First-principles data

When BaNd2MnS5 (I4/mcm) is calculated with r2SCAN, the rms displacement at 298 K (S, c) is 0.107 Å and the rms displacement at 298 K (S, perpendicular to c) is 0.106 Å. When SmRhSn (P6̄2m) is calculated with r2SCAN, the rms displacement at 298 K (Sm, c) is 0.090 Å, the rms displacement at 298 K (Sm, perpendicular to c) is 0.090 Å, the rms displacement at 298 K (Rh, c) is 0.104 Å, the rms displacement at 298 K (Rh, perpendicular to c) is 0.090 Å, the rms displacement at 298 K (Sn, c) is 0.095 Å and the rms displacement at 298 K (Sn, perpendicular to c) is 0.086 Å. When MgIrTaO₆ (P4₂nm) is calculated with r2SCAN, the rms displacement at 298 K (O, c) is 0.068 Å and the rms displacement at 298 K (O, perpendicular to c) is 0.075 Å. We ran r2SCAN+U on Cs₄KLiFe₂F₁₂ (R3̄m) and found that its rms displacement at 298 K (Fe, c) is 0.099 Å, its rms displacement at 298 K (Fe, perpendicular to c) is 0.106 Å, its rms displacement at 298 K (F, c) is 0.153 Å and its rms displacement at 298 K (F, perpendicular to c) is 0.152 Å. When FeOCl-type titanium nitride bromide is calculated with r2SCAN+rVV10, the rms displacement at 298 K (Ti, a) is 0.070 Å, the rms displacement at 298 K (Ti, b) is 0.067 Å, the rms displacement at 298 K (Ti, c) is 0.101 Å, the rms displacement at 298 K (N, a) is 0.070 Å, the rms displacement at 298 K (N, b) is 0.062 Å and the rms displacement at 298 K (N, c) is 0.111 Å. When CsBiO₂ (C2/c) is calculated with r2SCAN, the rms displacement at 298 K (O, a) is 0.137 Å, the rms displacement at 298 K (O, b) is 0.211 Å and the rms displacement at 298 K (O, c) is 0.115 Å. When KIn(TeO3)2 (Pnma) is calculated with r2SCAN, the rms displacement at 298 K (K, a) is 0.124 Å, the rms displacement at 298 K (K, b) is 0.117 Å, the rms displacement at 298 K (K, c) is 0.134 Å, the rms displacement at 298 K (In, a) is 0.089 Å, the rms displacement at 298 K (In, b) is 0.076 Å and the rms displacement at 298 K (In, c) is 0.090 Å. We ran r2SCAN+rVV10 on Ga₄GeSb₂Te (I4̄2m) and found that its rms displacement at 298 K (Ga, c) is 0.107 Å, its rms displacement at 298 K (Ga, perpendicular to c) is 0.109 Å, its rms displacement at 298 K (Ge, c) is 0.099 Å, its rms displacement at 298 K (Ge, perpendicular to c) is 0.102 Å, its rms displacement at 298 K (Sb, c) is 0.097 Å and its rms displacement at 298 K (Sb, perpendicular to c) is 0.099 Å. We ran r2SCAN on terbium formate (R3m) and found that its rms displacement at 298 K (Tb, c) is 0.071 Å, its rms displacement at 298 K (Tb, perpendicular to c) is 0.073 Å, its rms displacement at 298 K (H, c) is 0.114 Å, its rms displacement at 298 K (H, perpendicular to c) is 0.228 Å, its rms displacement at 298 K (C, c) is 0.084 Å and its rms displacement at 298 K (C, perpendicular to c) is 0.108 Å. We ran r2SCAN on AgZn₂AlS₄ (I4̄2m) and found that its rms displacement at 298 K (S, c) is 0.099 Å and its rms displacement at 298 K (S, perpendicular to c) is 0.096 Å. We ran r2SCAN on CaB₂S₄ (Pbcn) and found that its rms displacement at 298 K (Ca, a) is 0.140 Å, its rms displacement at 298 K (Ca, b) is 0.163 Å, its rms displacement at 298 K (Ca, c) is 0.142 Å, its rms displacement at 298 K (B, a) is 0.105 Å, its rms displacement at 298 K (B, b) is 0.103 Å and its rms displacement at 298 K (B, c) is 0.146 Å. When Ba₆TeSe₅ (C2/m) is calculated with r2SCAN+rVV10, the rms displacement at 298 K (Ba, a) is 0.107 Å, the rms displacement at 298 K (Ba, b) is 0.107 Å, the rms displacement at 298 K (Ba, c) is 0.108 Å, the rms displacement at 298 K (Te, a) is 0.107 Å, the rms displacement at 298 K (Te, b) is 0.107 Å and the rms displacement at 298 K (Te, c) is 0.107 Å. When B33 HfNi is calculated with r2SCAN, the rms displacement at 298 K (Hf, a) is 0.073 Å, the rms displacement at 298 K (Hf, b) is 0.073 Å, the rms displacement at 298 K (Hf, c) is 0.082 Å, the rms displacement at 298 K (Ni, a) is 0.101 Å, the rms displacement at 298 K (Ni, b) is 0.078 Å and the rms displacement at 298 K (Ni, c) is 0.071 Å. We ran r2SCAN on HfZr₂Ni₄Bi₂Sb₂ (I4̄2m) and found that its rms displacement at 298 K (Hf, c) is 0.070 Å, its rms displacement at 298 K (Hf, perpendicular to c) is 0.064 Å, its rms displacement at 298 K (Zr, c) is 0.064 Å, its rms displacement at 298 K (Zr, perpendicular to c) is 0.065 Å, its rms displacement at 298 K (Ni, c) is 0.073 Å and its rms displacement at 298 K (Ni, perpendicular to c) is 0.072 Å. We ran r2SCAN on Sr₆CuRu₂O₁₂ (C2/m) and found that its rms displacement at 298 K (Ru, a) is 0.057 Å, its rms displacement at 298 K (Ru, b) is 0.061 Å, its rms displacement at 298 K (Ru, c) is 0.060 Å, its rms displacement at 298 K (O, a) is 0.102 Å, its rms displacement at 298 K (O, b) is 0.103 Å and its rms displacement at 298 K (O, c) is 0.095 Å. We ran r2SCAN on YFe6Ga6 (Immm) and found that its rms displacement at 298 K (Ga, a) is 0.085 Å, its rms displacement at 298 K (Ga, b) is 0.074 Å and its rms displacement at 298 K (Ga, c) is 0.084 Å.